Calculated properties

We ran r²SCAN+U on Ba2CoRuO6 (P63mc) and found that its volume of the conventional unit cell is 264.0 Å³ and its number of atoms in the cell is 20.
We ran DFT-LDA on Bi4Pt4Sc3Y (#215) and found that its volume of the conventional unit cell (12 atoms) is 268.9 Å³.
We ran DFT (PBEsol) on Mn4CoNi7Al4 (P-43m) and found that its volume of the conventional unit cell is 185.5 Å³ and its number of atoms in the cell is 16.
We ran MS-B86bl on InSnSb (F-43m) and found that its volume of the conventional unit cell (12 atoms) is 383.6 Å³.